Sc2MgGa in Fm-3m by r2SCAN meta-GGA → DOS at EF 0.65 per eV per atom
LaFeCoSi2 in I-4m2 by r2SCAN meta-GGA → DOS at EF 0.65 per eV per atom
ScAuGe in Pnma by r2SCAN meta-GGA → DOS at EF 0.12 per eV per atom
La7Co2Bi3 in Cmmm by r²SCAN+rVV10 → DOS at EF 0.63 per eV per atom